SrPtZn2Al [Imm2]; r2SCAN meta-GGA; Al quadrupolar coupling constant CQ (absolute value): 6.38 MHz; highest Al NQR frequency: 1.91 MHz